Calculated properties

Q: What does PET-OMAD-S (machine-learned potential) give for In3Al2GaP3As3 (Cm)?
A: The unit cell volume is 578.5 Å³ and the number of atoms in the cell is 24.

Q: What does HSE06 hybrid DFT give for Li2Ta2SeTe3 (P3m1)?
A: The unit cell volume is 168.7 Å³ and the number of atoms in the cell is 8.

Q: What does r2SCAN+rVV10 give for calcium hexafluoroplatinate (CaPtF₆) (R-3, No. 148)?
A: The unit cell volume (hexagonal axes) is 334.1 Å³ and the number of formula units Z is 3.

Q: What does r2SCAN meta-GGA give for the Y-Sc compound Y₂Sc (I4/mmm, No. 139)?
A: The unit cell volume is 184.6 Å³ and the number of atoms in the cell is 6.

Q: What does r2SCAN+SOC give for the Ta-Nb-Pt compound TaNbPt₂ (C2/m, No. 12)?
A: The unit cell volume is 258.7 Å³ and the number of formula units Z is 4.

Q: What does SevenNet-0 (machine-learned potential) give for LuTaS₄ (lutetium tantalum sulfide) (C2/c, No. 15)?
A: The unit cell volume is 510.3 Å³, the number of formula units Z is 4 and the volume per atom is 21.26 Å³.

Task: estimate the PET-OMat-S (machine-learned potential) result for CeAgSi₂ (cerium silver silicide) (Cmcm, No. 63).
Answer: unit cell volume (16 atoms) 310.2 Å³

Task: estimate the DFT (PBE) result for LaScAs₂O₈ (I-4m2, No. 119).
Answer: unit cell volume (Z = 2) 331.4 Å³

Q: What does PBE+U give for Li8HfO6 (R-3)?
A: The unit cell volume (hexagonal axes) is 413.6 Å³ and the number of atoms in the cell is 45.

Q: What does r2SCAN meta-GGA give for the Lu-Cu-Ga compound LuCuGa₃ (Cmcm, No. 63)?
A: The unit cell volume (Z = 4) is 341.8 Å³.

Task: estimate the r2SCAN+U result for Sr₃Cu₂O₅ (strontium copper oxide) (Immm, No. 71).
Answer: unit cell volume (Z = 2) 279.8 Å³

Q: What does DFT (PBEsol) give for rock-salt TiC (Fm-3m)?
A: The unit cell volume is 79.39 Å³, the number of atoms in the cell is 8 and the volume per atom is 9.924 Å³.

Q: What does DFT (PBEsol) give for Zr3RuLiZn (I4/mmm)?
A: The unit cell volume (24 atoms) is 420.4 Å³ and the volume per atom is 17.52 Å³.

Q: What does r2SCAN meta-GGA give for Ba24FeSn7O40 (C2)?
A: The unit cell volume (Z = 2) is 2730 Å³.

Task: estimate the r2SCAN+rVV10 result for Bi₂RhIrSe₂ (bismuth rhodium iridium selenide) (P2₁, No. 4).
Answer: unit cell volume 252.0 Å³ and number of atoms in the cell 12

Q: What does DFT-LDA give for TiNiSb (F-43m)?
A: The unit cell volume is 195.9 Å³, the number of formula units Z is 4 and the volume per atom is 16.33 Å³.

Q: What does r2SCAN meta-GGA give for Ga₇P₂As₃Sb₂ (R3m, No. 160)?
A: The unit cell volume (hexagonal axes, 42 atoms) is 995.2 Å³ and the volume per atom is 23.69 Å³.

Q: What does r2SCAN+D3(BJ) give for SrGaAlTe₄ (strontium gallium aluminum telluride) (P4/nbm, No. 125)?
A: The unit cell volume (Z = 2) is 458.6 Å³.

Task: estimate the DFT (PBEsol) result for MgHgSeTe (Pmm2, No. 25).
Answer: unit cell volume (4 atoms) 122.4 Å³

Q: What does PET-OMat-S (machine-learned potential) give for the Ag-Cu-Al compound AgCu₂Al₄ (R-3m, No. 166)?
A: The unit cell volume (hexagonal axes, Z = 3) is 355.4 Å³ and the volume per atom is 16.92 Å³.

Task: estimate the r2SCAN meta-GGA result for the W-Al compound WAl₄ (Cmmm, No. 65).
Answer: unit cell volume (10 atoms) 177.4 Å³

Q: What does DFT (PBEsol) give for HfZr₂Si₃N₈ (Pm, No. 6)?
A: The unit cell volume is 182.9 Å³ and the number of formula units Z is 1.

Q: What does r2SCAN+D3(BJ)-ATM give for CFC-13 (CClF₃) (Cmc2₁, No. 36)?
A: The unit cell volume is 322.2 Å³ and the number of formula units Z is 4.

Task: estimate the optB88-vdW result for Pb₂AgCuS₂F₂ (P-4m2, No. 115).
Answer: unit cell volume 146.7 Å³, number of atoms in the cell 8 and volume per atom 18.34 Å³

Task: estimate the HSE06 hybrid DFT result for KMgZnBO₃Br₂ (R3, No. 146).
Answer: unit cell volume (hexagonal axes) 624.1 Å³ and number of atoms in the cell 27

Q: What does r2SCAN+rVV10 give for KPdVO₄ (potassium palladium vanadium oxide) (P4/n, No. 85)?
A: The unit cell volume is 233.5 Å³ and the number of atoms in the cell is 14.

Task: estimate the r2SCAN meta-GGA result for HfTi₂C₂N (P3m1, No. 156).
Answer: unit cell volume 64.31 Å³, number of formula units Z 1 and volume per atom 10.72 Å³

Task: estimate the r2SCAN meta-GGA result for the Ho-Sc-Re-Os compound HoScReOs₃ (R3m, No. 160).
Answer: unit cell volume (hexagonal axes) 311.8 Å³ and number of atoms in the cell 18

Task: estimate the r2SCAN meta-GGA result for Hf₂AlSi₂ (hafnium aluminum silicide) (Immm, No. 71).
Answer: unit cell volume 165.9 Å³ and number of formula units Z 2

Q: What does r2SCAN+rVV10 give for BaLa₇As₆SeS (Pmmm, No. 47)?
A: The unit cell volume is 947.2 Å³ and the number of atoms in the cell is 32.

Q: What does SevenNet-l3i5 (machine-learned potential) give for Ba₂TiRuO₆ (barium titanium ruthenium oxide) (Fm-3m, No. 225)?
A: The unit cell volume (40 atoms) is 529.5 Å³ and the volume per atom is 13.24 Å³.

Task: estimate the r2SCAN meta-GGA result for Mg₄TiN₄ (magnesium titanium nitride) (Cmcm, No. 63).
Answer: unit cell volume 437.4 Å³ and number of atoms in the cell 36